We ran DFT-r2SCAN on SrAu2ZnAl (I-4m2, #119) and found that its Sr 4d partial density of states at the Fermi level per eV per Sr atom is 0.63, its Au 5d partial density of states at the Fermi level per eV per Au atom is 0.085, its Zn 3d partial density of states at the Fermi level per eV per Zn atom is 0.007 and its Al 3p partial density of states at the Fermi level per eV per Al atom is 0.75.